At the r²SCAN level, Zn4S2SeTe (I-4) shows a volume of 22.4 Å³ per atom. At the r²SCAN level, Ti₆NS₂ (C2/m) shows a volume of 13.6 Å³ per atom. At the HISS level, Ca₃ZnO (Pm-3m) (+2% biaxial strain in the (110) plane) shows a volume of 23.3 Å³ per atom. At the r²SCAN level, CsGeON (Pca2₁) shows a volume of 18.6 Å³ per atom.